r2SCAN run on Cs3AsO4 in Pnma finished: phonon entropy at 50 K = 60.0 J/(mol K), phonon entropy at 100 K = 129.6 J/(mol K), phonon entropy at 200 K = 222.4 J/(mol K), phonon entropy at 298 K = 285.6 J/(mol K), phonon entropy at 600 K = 410.4 J/(mol K), phonon entropy at 1000 K = 508.8 J/(mol K) [lab value: Cs3AsO4 (phase not stated): standard entropy = 283.59 J/(mol K) (298.15 K)]
r2SCAN run on Cu2HgGeTe2S2 in Fmm2 finished: phonon entropy at 50 K = 61.6 J/(mol K), phonon entropy at 100 K = 136.8 J/(mol K), phonon entropy at 200 K = 248.0 J/(mol K), phonon entropy at 298 K = 321.6 J/(mol K), phonon entropy at 600 K = 456.8 J/(mol K), phonon entropy at 1000 K = 557.6 J/(mol K)
r2SCAN run on CaZrS3 (calcium zirconium sulfide) in Pnma finished: phonon entropy at 50 K = 9.5 J/(mol K), phonon entropy at 100 K = 38.0 J/(mol K), phonon entropy at 200 K = 97.0 J/(mol K), phonon entropy at 298 K = 140.0 J/(mol K), phonon entropy at 600 K = 223.0 J/(mol K), phonon entropy at 1000 K = 285.5 J/(mol K)
r²SCAN+rVV10 run on SrAl2Se4 (strontium aluminum selenide) in Cccm finished: phonon entropy at 50 K = 31.5 J/(mol K), phonon entropy at 100 K = 88.9 J/(mol K), phonon entropy at 200 K = 177.1 J/(mol K), phonon entropy at 298 K = 238.7 J/(mol K), phonon entropy at 600 K = 354.9 J/(mol K), phonon entropy at 1000 K = 443.1 J/(mol K)
r2SCAN run on orthorhombic Cu2GeSe3 finished: phonon entropy at 50 K = 30.6 J/(mol K), phonon entropy at 100 K = 84.6 J/(mol K), phonon entropy at 200 K = 168.0 J/(mol K), phonon entropy at 298 K = 223.8 J/(mol K), phonon entropy at 600 K = 325.8 J/(mol K), phonon entropy at 1000 K = 401.4 J/(mol K) [lab value: standard entropy = 233.3 J/(mol K) (298 K, EMF)]
r2SCAN run on alpha-ZnP2 in P43212 finished: phonon entropy at 50 K = 5.4 J/(mol K), phonon entropy at 100 K = 20.1 J/(mol K), phonon entropy at 200 K = 50.1 J/(mol K), phonon entropy at 298 K = 73.8 J/(mol K), phonon entropy at 600 K = 121.8 J/(mol K), phonon entropy at 1000 K = 159.0 J/(mol K) [lab value: standard entropy = 60.2 J/(mol K) (tetragonal, 298 K)]
r²SCAN+U run on ScVO3 (scandium vanadium oxide) in R-3 finished: phonon entropy at 50 K = 2.0 J/(mol K), phonon entropy at 100 K = 13.0 J/(mol K), phonon entropy at 200 K = 48.0 J/(mol K), phonon entropy at 298 K = 82.0 J/(mol K), phonon entropy at 600 K = 157.0 J/(mol K), phonon entropy at 1000 K = 218.0 J/(mol K)
r²SCAN+U run on Pb2CrF7 (lead chromium fluoride) in P21/c finished: phonon entropy at 50 K = 44 J/(mol K), phonon entropy at 100 K = 110 J/(mol K), phonon entropy at 200 K = 222 J/(mol K), phonon entropy at 298 K = 304 J/(mol K), phonon entropy at 600 K = 465 J/(mol K), phonon entropy at 1000 K = 590 J/(mol K)